Simulation summary

- SiP2O7 in P63/m, hexagonal, vacant silicon site: HSE06 charge-state transition level (+/2+) referenced to the VBM 0.45 eV, charge-state transition level (+/2+) under the CBM 7.74 eV, charge-state transition level (0/+) referenced to the VBM 1.41 eV, charge-state transition level (0/+) under the CBM 6.77 eV, charge-state transition level (-/0) referenced to the VBM 2.65 eV, charge-state transition level (-/0) under the CBM 5.54 eV